DFT results

- Tl3MnBr5 in I4/mcm: HSE06 hybrid DFT calculated VBM–CBM gap 3.57 eV